According to r2SCAN+U+rVV10, Cl4 Fe1 Na2 (#55) has a total magnetic moment per atom of 0.00 μ_B/atom.
According to r2SCAN+rVV10, bismuth monobromide (#194) has a total magnetic moment per atom of 0.00 μ_B/atom.
According to r²SCAN, Na2 Pb6 Rh9 Tl2 (#191) has a total magnetic moment per atom of 0.00 μ_B/atom.
At the r2SCAN+rVV10 level, Br6 In3 Li1 (#225) shows a total magnetic moment per atom of 0.00 μ_B/atom.
At the PBEsol level, Ir3Pd3Pt4H2 (Pmm2) shows a total magnetic moment per atom of 0.00 μ_B/atom.
According to HSE06+D3, PdPtI4 (R32) has a total magnetic moment per atom of 0.00 μ_B/atom.
At the PBE level, TlCdCl3 (Pnma) shows a total magnetic moment per atom of 0.00 μ_B/atom.
At the r²SCAN level, In1 Pt4 Si1 Zn1 (#123) shows a total magnetic moment per atom of 0.00 μ_B/atom.
According to r²SCAN, As2 Ba2 Cd1 (#36) has a total magnetic moment per atom of 0.00 μ_B/atom.
According to r²SCAN, BaPdP (P213) has a total magnetic moment per atom of 0.00 μ_B/atom.
At the PBE level, cubic potassium antimonide shows a total magnetic moment per atom of 0.00 μ_B/atom.
At the r²SCAN level, Al2 Mo3 Si4 (#5) shows a total magnetic moment per atom of 0.00 μ_B/atom.
At the HSE06 level, Co1 K3 O4 (#47) shows a total magnetic moment per atom of 0.25 μ_B/atom.
According to r²SCAN, Cd1 O4 Sc2 (#227) has a total magnetic moment per atom of 0.00 μ_B/atom.
At the PBEsol level, Co7 Pd6 Pt1 (#123) shows a total magnetic moment per atom of 1.15 μ_B/atom.
In experiments on LaFeO3 (Pnma), the saturation moment per atom is 0.0088 μB (orthorhombic perovskite, single crystal, in a saturating field, weak ferromagnetic moment of canted antiferromagnet, bulk). According to HSE06, orthorhombic lanthanum ferrite has a total magnetic moment per atom of 0.00 μ_B/atom.
According to r2SCAN+rVV10, As1 Ca3 Sb1 (#148) has a total magnetic moment per atom of 0.00 μ_B/atom.
At the r2SCAN+U+rVV10 level, NiFeO2 (C2/m) shows a total magnetic moment per atom of 0.00 μ_B/atom.
According to r²SCAN, B1 Rh1 Y1 (#194) has a total magnetic moment per atom of 0.00 μ_B/atom.
At the r2SCAN+rVV10 level, Cu1 Sb3 Zr2 (#115) shows a total magnetic moment per atom of 0.00 μ_B/atom.
According to r2SCAN+rVV10, Br2 Cu1 Rb1 (#140) has a total magnetic moment per atom of 0.00 μ_B/atom.
At the r²SCAN level, Ni2 P2 Y1 (#139) shows a total magnetic moment per atom of 0.00 μ_B/atom.
At the PBE level, fluorite-type AuGa2 shows a total magnetic moment per atom of 0.00 μ_B/atom.
At the r²SCAN level, Cu2 F9 Ti1 Tl1 (#35) shows a total magnetic moment per atom of 0.00 μ_B/atom.